| compound | symmetry | theory | local magnetic moment on Cr [Bohr magnetons] |
|---|---|---|---|
| triclinic Cu₅Cr₂O₁₀ | P1̄ | r2SCAN meta-GGA | -0.19 |